Crystal; Space group; Functional; Remark; Result
Pb2Te3; C2/c; HSE06 with spin–orbit coupling; -; "undoped conductivity over relaxation time (300 K) 0.00096 ×10¹⁸ per Ω m s; undoped conductivity over relaxation time (600 K) 0.17 ×10¹⁸ per Ω m s; undoped conductivity over relaxation time (900 K) 1.2 ×10¹⁸ per Ω m s"
CdBa2As2; Cmc21; HSE06 with spin–orbit coupling; -; "undoped conductivity over relaxation time (600 K) 0.00013 ×10¹⁸ per Ω m s; undoped conductivity over relaxation time (900 K) 0.0066 ×10¹⁸ per Ω m s"
Ni3Ca2O8; C2/m; r2SCAN+U with spin–orbit coupling; The undoped crystal's own electrons and holes change the coefficient by 10 μV/K or more up to 10¹⁹ per cm³ at 900 K, and the second set's often at heavier doping and lower temperature too. Those values hang on the gap, and on giving electrons and holes the same relaxation time. HSE06 gives these bands a gap of 2.47 eV; "undoped conductivity over relaxation time (600 K) 0.00027 ×10¹⁸ per Ω m s; undoped conductivity over relaxation time (900 K) 0.016 ×10¹⁸ per Ω m s"
CrB-type SrGe; -; r2SCAN with spin–orbit coupling; The undoped crystal's own electrons and holes change the coefficient by 10 μV/K or more up to 10²¹ per cm³ at 300 K, up to 10²¹ at 600 K and up to 10²¹ at 900 K, and the second set's often at heavier doping and lower temperature too. Those values, of which some even have their sign reversed, hang on the overlap, and on giving electrons and holes the same relaxation time. r2SCAN can close a real gap; "undoped conductivity over relaxation time (300 K) 140 ×10¹⁸ per Ω m s; undoped conductivity over relaxation time (600 K) 140 ×10¹⁸ per Ω m s; undoped conductivity over relaxation time (900 K) 140 ×10¹⁸ per Ω m s"
VSr2N3; Cmce; r2SCAN with spin–orbit coupling; -; "undoped conductivity over relaxation time (a, 900 K) 0.00025 ×10¹⁸ per Ω m s; undoped conductivity over relaxation time (b, 900 K) 3.2e-05 ×10¹⁸ per Ω m s; undoped conductivity over relaxation time (c, 900 K) 6.7e-05 ×10¹⁸ per Ω m s"
MgBiO3; R3; r2SCAN with spin–orbit coupling; The undoped crystal's own electrons and holes change the coefficient by 10 μV/K or more up to 10¹⁸ per cm³ at 900 K, and the second set's often at heavier doping and lower temperature too. Those values hang on the gap, and on giving electrons and holes the same relaxation time. r2SCAN usually makes a gap too narrow. HSE06 gives these bands a gap of 1.97 eV; "undoped conductivity over relaxation time (a, 900 K) 0.0035 ×10¹⁸ per Ω m s; undoped conductivity over relaxation time (c, 900 K) 0.0071 ×10¹⁸ per Ω m s"
Ti2Pb3O7; I4/mmm; r2SCAN with spin–orbit coupling; -; undoped conductivity over relaxation time (900 K) 0.00019 ×10¹⁸ per Ω m s
Bi2Ge2Se5; P-3m1; r2SCAN with spin–orbit coupling; The undoped crystal's own electrons and holes change the coefficient by 10 μV/K or more up to 10¹⁹ per cm³ at 600 K and up to 10²⁰ at 900 K, and the second set's often at heavier doping and lower temperature too. Those values hang on the gap, and on giving electrons and holes the same relaxation time. r2SCAN usually makes a gap too narrow. HSE06 gives these bands a gap of 0.39 eV; "undoped conductivity over relaxation time (300 K) 0.0094 ×10¹⁸ per Ω m s; undoped conductivity over relaxation time (600 K) 0.36 ×10¹⁸ per Ω m s; undoped conductivity over relaxation time (900 K) 1.6 ×10¹⁸ per Ω m s"
SrAg2O4; I41/a; r2SCAN with spin–orbit coupling; "The undoped crystal's own electrons and holes change the coefficient by 10 μV/K or more up to 10¹⁹ per cm³ at 900 K, and the second set's often at heavier doping and lower temperature too. Those values hang on the gap, and on giving electrons and holes the same relaxation time. r2SCAN usually makes a gap too narrow. HSE06 gives these bands a gap of 2.47 eV; The holes are so heavy that they may hop rather than move in bands, which the calculation assumes"; "undoped conductivity over relaxation time (a, 900 K) 0.0055 ×10¹⁸ per Ω m s; undoped conductivity over relaxation time (c, 900 K) 0.0043 ×10¹⁸ per Ω m s"
BiRbSiS4; P21/c; r2SCAN with spin–orbit coupling; -; "undoped conductivity over relaxation time (best conducting, 900 K) 0.00016 ×10¹⁸ per Ω m s; undoped conductivity over relaxation time (second, 900 K) 0.00011 ×10¹⁸ per Ω m s; undoped conductivity over relaxation time (third, 900 K) 1e-05 ×10¹⁸ per Ω m s"
Al3AsTe3; Cm; HSE06 with spin–orbit coupling; -; "undoped conductivity over relaxation time (600 K) 0.00017 ×10¹⁸ per Ω m s; undoped conductivity over relaxation time (900 K) 0.012 ×10¹⁸ per Ω m s"
half-Heusler ZnLiSb; -; HSE06 with spin–orbit coupling; -; "undoped conductivity over relaxation time (600 K) 7.6e-05 ×10¹⁸ per Ω m s; undoped conductivity over relaxation time (900 K) 0.0069 ×10¹⁸ per Ω m s"
HoB4; P4/mbm; r2SCAN with spin–orbit coupling; The undoped crystal's own electrons and holes change the coefficient by 10 μV/K or more up to 10²¹ per cm³ at 300 K, up to 10²¹ at 600 K and up to 10²¹ at 900 K, and the second set's often at heavier doping and lower temperature too. Those values hang on the overlap, and on giving electrons and holes the same relaxation time. r2SCAN can close a real gap; "undoped conductivity over relaxation time (300 K) 240 ×10¹⁸ per Ω m s; undoped conductivity over relaxation time (600 K) 240 ×10¹⁸ per Ω m s; undoped conductivity over relaxation time (900 K) 240 ×10¹⁸ per Ω m s"
Ta2PtSe7; C2/m; r2SCAN with spin–orbit coupling; The undoped crystal's own electrons and holes change the coefficient by 10 μV/K or more up to 10²⁰ per cm³ at 300 K, up to 10²¹ at 600 K and up to 10²¹ at 900 K, and the second set's often at heavier doping and lower temperature too. Those values, of which some even have their sign reversed, hang on the overlap, and on giving electrons and holes the same relaxation time. r2SCAN can close a real gap. HSE06 gives these bands no gap; "undoped conductivity over relaxation time (300 K) 17 ×10¹⁸ per Ω m s; undoped conductivity over relaxation time (600 K) 17 ×10¹⁸ per Ω m s; undoped conductivity over relaxation time (900 K) 18 ×10¹⁸ per Ω m s"
SnPdSe4; C2/m; HSE06 with spin–orbit coupling; -; "undoped conductivity over relaxation time (third, 300 K) 0.0022 ×10¹⁸ per Ω m s; undoped conductivity over relaxation time (third, 600 K) 0.15 ×10¹⁸ per Ω m s; undoped conductivity over relaxation time (third, 900 K) 0.82 ×10¹⁸ per Ω m s"
AlGa2Sb3; I-4m2; HSE06 with spin–orbit coupling; -; "undoped conductivity over relaxation time (600 K) 0.00044 ×10¹⁸ per Ω m s; undoped conductivity over relaxation time (900 K) 0.022 ×10¹⁸ per Ω m s"
PbS2; I4/mcm; HSE06 with spin–orbit coupling; -; "undoped conductivity over relaxation time (a, 300 K) 0.0086 ×10¹⁸ per Ω m s; undoped conductivity over relaxation time (a, 600 K) 0.26 ×10¹⁸ per Ω m s; undoped conductivity over relaxation time (a, 900 K) 0.99 ×10¹⁸ per Ω m s; undoped conductivity over relaxation time (c, 300 K) 0.011 ×10¹⁸ per Ω m s; undoped conductivity over relaxation time (c, 600 K) 0.33 ×10¹⁸ per Ω m s; undoped conductivity over relaxation time (c, 900 K) 1.3 ×10¹⁸ per Ω m s"
Al2SbAs; I-42d; r2SCAN with spin–orbit coupling; -; "undoped conductivity over relaxation time (a, 900 K) 0.0013 ×10¹⁸ per Ω m s; undoped conductivity over relaxation time (c, 900 K) 0.0012 ×10¹⁸ per Ω m s"
Hg2CdS3; Cc; r2SCAN with spin–orbit coupling; The undoped crystal's own electrons and holes change the coefficient by 10 μV/K or more up to 10¹⁹ per cm³ at 600 K and up to 10¹⁹ at 900 K, and the second set's often at heavier doping and lower temperature too. Those values, of which some even have their sign reversed, hang on the gap, and on giving electrons and holes the same relaxation time. r2SCAN usually makes a gap too narrow. HSE06 gives these bands a gap of 0.94 eV; "undoped conductivity over relaxation time (300 K) 0.0025 ×10¹⁸ per Ω m s; undoped conductivity over relaxation time (600 K) 0.17 ×10¹⁸ per Ω m s; undoped conductivity over relaxation time (900 K) 0.80 ×10¹⁸ per Ω m s"
Zn6Nd2Ge3; P-62m; r2SCAN with spin–orbit coupling; The undoped crystal's own electrons and holes change the coefficient by 10 μV/K or more up to 10²⁰ per cm³ at 300 K, up to 10²¹ at 600 K and up to 10²¹ at 900 K, and the second set's often at heavier doping and lower temperature too. Those values, of which some even have their sign reversed, hang on the overlap, and on giving electrons and holes the same relaxation time. r2SCAN can close a real gap; "undoped conductivity over relaxation time (a, 300 K) 56 ×10¹⁸ per Ω m s; undoped conductivity over relaxation time (a, 600 K) 59 ×10¹⁸ per Ω m s; undoped conductivity over relaxation time (a, 900 K) 64 ×10¹⁸ per Ω m s; undoped conductivity over relaxation time (c, 300 K) 90 ×10¹⁸ per Ω m s; undoped conductivity over relaxation time (c, 600 K) 96 ×10¹⁸ per Ω m s; undoped conductivity over relaxation time (c, 900 K) 100 ×10¹⁸ per Ω m s"
In3CuP2S2; P-4m2; HSE06 with spin–orbit coupling; -; "undoped conductivity over relaxation time (a, 600 K) 0.00029 ×10¹⁸ per Ω m s; undoped conductivity over relaxation time (a, 900 K) 0.015 ×10¹⁸ per Ω m s; undoped conductivity over relaxation time (c, 600 K) 0.00030 ×10¹⁸ per Ω m s; undoped conductivity over relaxation time (c, 900 K) 0.015 ×10¹⁸ per Ω m s"
GeB3; Imma; r2SCAN with spin–orbit coupling; -; "undoped conductivity over relaxation time (a, 900 K) 9.8e-05 ×10¹⁸ per Ω m s; undoped conductivity over relaxation time (b, 900 K) 0.00016 ×10¹⁸ per Ω m s; undoped conductivity over relaxation time (c, 900 K) 0.00018 ×10¹⁸ per Ω m s"
AuGeAs; C2; r2SCAN with spin–orbit coupling; The undoped crystal's own electrons and holes change the coefficient by 10 μV/K or more up to 10¹⁹ per cm³ at 600 K and up to 10²⁰ at 900 K, and the second set's often at heavier doping and lower temperature too. Those values hang on the gap, and on giving electrons and holes the same relaxation time. r2SCAN usually makes a gap too narrow. HSE06 gives these bands a gap of 0.46 eV; "undoped conductivity over relaxation time (third, 300 K) 0.0030 ×10¹⁸ per Ω m s; undoped conductivity over relaxation time (third, 600 K) 0.15 ×10¹⁸ per Ω m s; undoped conductivity over relaxation time (third, 900 K) 0.85 ×10¹⁸ per Ω m s"
SrYCuTeS2; Cmcm; r2SCAN with spin–orbit coupling; The undoped crystal's own electrons and holes change the coefficient by 10 μV/K or more up to 10¹⁸ per cm³ at 900 K, and the second set's often at heavier doping and lower temperature too. Those values hang on the gap, and on giving electrons and holes the same relaxation time. r2SCAN usually makes a gap too narrow. HSE06 gives these bands a gap of 1.42 eV; "undoped conductivity over relaxation time (600 K) 0.00069 ×10¹⁸ per Ω m s; undoped conductivity over relaxation time (900 K) 0.025 ×10¹⁸ per Ω m s"
Cd4TeSeS2; I-42m; r2SCAN with spin–orbit coupling; The undoped crystal's own electrons and holes change the coefficient by 10 μV/K or more up to 10¹⁸ per cm³ at 900 K, and the second set's often at heavier doping and lower temperature too. Those values hang on the gap, and on giving electrons and holes the same relaxation time. r2SCAN usually makes a gap too narrow. HSE06 gives these bands a gap of 1.44 eV; "undoped conductivity over relaxation time (a, 600 K) 0.00019 ×10¹⁸ per Ω m s; undoped conductivity over relaxation time (a, 900 K) 0.010 ×10¹⁸ per Ω m s; undoped conductivity over relaxation time (c, 600 K) 0.00019 ×10¹⁸ per Ω m s; undoped conductivity over relaxation time (c, 900 K) 0.010 ×10¹⁸ per Ω m s"
PdSeO4; C2/c; r2SCAN with spin–orbit coupling; "The undoped crystal's own electrons and holes change the coefficient by 10 μV/K or more up to 10¹⁸ per cm³ at 900 K, and the second set's often at heavier doping and lower temperature too. Those values hang on the gap, and on giving electrons and holes the same relaxation time. r2SCAN usually makes a gap too narrow. HSE06 gives these bands a gap of 3.26 eV; The holes are so heavy that they may hop rather than move in bands, which the calculation assumes"; undoped conductivity over relaxation time (900 K) 0.00058 ×10¹⁸ per Ω m s
L12 Al3Ho; -; r2SCAN with spin–orbit coupling; The undoped crystal's own electrons and holes change the coefficient by 10 μV/K or more up to 10²¹ per cm³ at 300 K, up to 10²¹ at 600 K and up to 10²¹ at 900 K, and the second set's often at heavier doping and lower temperature too. Those values, of which some even have their sign reversed, hang on the overlap, and on giving electrons and holes the same relaxation time. r2SCAN can close a real gap. In the DFT code and without spin-orbit coupling, HSE06 gives these bands no gap; "undoped conductivity over relaxation time (300 K) 740 ×10¹⁸ per Ω m s; undoped conductivity over relaxation time (600 K) 740 ×10¹⁸ per Ω m s; undoped conductivity over relaxation time (900 K) 740 ×10¹⁸ per Ω m s"
AgZn2GaTe4; I-42m; r2SCAN with spin–orbit coupling; -; "undoped conductivity over relaxation time (a, 600 K) 0.00010 ×10¹⁸ per Ω m s; undoped conductivity over relaxation time (a, 900 K) 0.0058 ×10¹⁸ per Ω m s; undoped conductivity over relaxation time (c, 600 K) 0.00011 ×10¹⁸ per Ω m s; undoped conductivity over relaxation time (c, 900 K) 0.0058 ×10¹⁸ per Ω m s"
Sr2SnBiP; P21/m; HSE06 with spin–orbit coupling; -; "undoped conductivity over relaxation time (third, 300 K) 0.00014 ×10¹⁸ per Ω m s; undoped conductivity over relaxation time (third, 600 K) 0.022 ×10¹⁸ per Ω m s; undoped conductivity over relaxation time (third, 900 K) 0.15 ×10¹⁸ per Ω m s"
Ag2SrBaP2; P-3m1; HSE06 with spin–orbit coupling; -; "undoped conductivity over relaxation time (600 K) 0.011 ×10¹⁸ per Ω m s; undoped conductivity over relaxation time (900 K) 0.19 ×10¹⁸ per Ω m s"
ThCu2K2S4; C2/m; HSE06 with spin–orbit coupling; -; undoped conductivity over relaxation time (900 K) 5.4e-05 ×10¹⁸ per Ω m s
CdMg4Te5; P3m1; r2SCAN with spin–orbit coupling; -; undoped conductivity over relaxation time (900 K) 1.6e-05 ×10¹⁸ per Ω m s